First-principles data

formula	symmetry	functional	remark	result
PtFe	Pm-3m	r2SCAN meta-GGA	not the ground state	unit-cell volume (Z = 1) 28.38 Å³
MgGa2ZrN4	P-3m1	r2SCAN+rVV10	-	unit-cell volume (8 atoms) 92.32 Å³
Fe3VO7	R3m	r2SCAN+U	-	unit-cell volume (hexagonal axes, 33 atoms) 408.2 Å³
ordered VOI0.5Br1.5	P1	r2SCAN+rVV10	-	unit-cell volume 179.0 Å³; number of atoms in the cell 8; volume per atom 22.38 Å³